Simulation summary

r2SCAN predicts that KSb(AsO4)2 (C2/m) has a unit cell volume (Z = 2) of 364.1 Å³ and a volume per atom of 15.17 Å³.